DFT results

At the r2SCAN level, orthorhombic VCoRhPt in Pmmm, #47 shows a C11 of 358 GPa, a C12 of 152 GPa, a C13 of 162 GPa, a C22 of 269 GPa, a C23 of 153 GPa and a C33 of 347 GPa. At the r2SCAN level, CaB6O10 in P21/c shows a C44 of 62.7 GPa, a C55 of 43.1 GPa, a C66 of 30.3 GPa, a C15 of 0.8 GPa, a C25 of 6.1 GPa and a C35 of 10.0 GPa. According to r2SCAN, tetragonal ordered Sc3In0.5Al0.5 in P4/mmm, #123 has a C11 of 112 GPa, a C12 of 43.3 GPa, a C13 of 42.9 GPa, a C33 of 111 GPa, a C44 of 51.3 GPa and a C66 of 52.4 GPa. At the r2SCAN level, monoclinic MgAg2Zn2 in C2/m, #12 shows a C44 of 41.9 GPa, a C55 of 22.2 GPa, a C66 of 47.0 GPa, a C15 of 32.4 GPa, a C25 of -3.3 GPa and a C35 of -28.0 GPa. At the r2SCAN level, cubic VWMn4 in F-43m, #216 shows a C11 of 272 GPa, a C12 of 74.8 GPa and a C44 of 118 GPa. At the r²SCAN+U level, tetragonal CrV2O4 in I41/a, #88 shows a C16 of 2.0 GPa. At the r²SCAN+rVV10 level, monoclinic La4IrSeS2 in P2/m, #10 shows a C11 of 102 GPa, a C12 of 50.9 GPa, a C13 of 51.7 GPa, a C22 of 135 GPa, a C23 of 61.4 GPa and a C33 of 112 GPa. According to r²SCAN+rVV10, C14H16O3 in P21/m (remark: elastically unstable) has a C11 of 26.9 GPa, a C12 of 3.8 GPa, a C13 of 6.8 GPa, a C22 of 22.4 GPa, a C23 of 2.7 GPa and a C33 of 52.0 GPa. According to r²SCAN+rVV10, monoclinic SrSn2Br6·5H2O in C2/c, #15 has a C44 of 7.5 GPa, a C55 of 6.9 GPa, a C66 of 7.8 GPa, a C15 of 2.0 GPa, a C25 of 1.2 GPa and a C35 of -3.1 GPa. At the r²SCAN+rVV10 level, orthorhombic Ba2MnS3 in Pnma, #62 shows a C11 of 72.4 GPa, a C12 of 37.0 GPa, a C13 of 30.3 GPa, a C22 of 87.2 GPa, a C23 of 28.5 GPa and a C33 of 84.6 GPa. According to r2SCAN, Sc5Ga4Al in P4/mmm has a C11 of 97.2 GPa, a C12 of 75.3 GPa, a C13 of 76.1 GPa, a C33 of 95.6 GPa, a C44 of 79.0 GPa and a C66 of 79.2 GPa. At the r2SCAN level, rhombohedral SrCaAg4In2 in R-3m, #166 shows a C11 of 108 GPa, a C12 of 44.2 GPa, a C13 of 26.7 GPa, a C33 of 24.4 GPa, a C44 of 20.3 GPa and a C14 of -9.5 GPa.